Task: estimate the r2SCAN+U result for Ca2Mn3F10 (space group R-3m).
Answer: bulk modulus B 104 GPa

Task: estimate the DFT (r2SCAN) result for LaSc2S3 (space group P-3m1).
Answer: bulk modulus B 96 GPa

Q: What does DFT (r2SCAN) give for Ti8CoAg3 (space group P4/mmm)?
A: The bulk modulus B is 125 GPa.

Task: estimate the DFT (r2SCAN) result for Zr4Ta9C11 (space group P1).
Answer: bulk modulus B 248 GPa